formula	symmetry	functional	remark	formation energy [eV per atom]
Hf2AsPS2	Imm2	r²SCAN	-	-1.38
Mg3Zn2O5	R-3m	LDA	doubtful: it includes the strain energy of another functional's geometry	-2.60
monoclinic PdNiAu2Sn6	P21/c	HSE	doubtful: it includes the strain energy of another functional's geometry	-0.20
trigonal BaBe2ZnB2O6F2	P-3	GGA-PBEsol	-	-2.77